DFT results

* cubic Rh7 Ti1 [Fm-3m, No. 225], +2% (001) biaxial strain: HSE lowest optical phonon at the zone centre (negative if imaginary) 111.4 cm⁻¹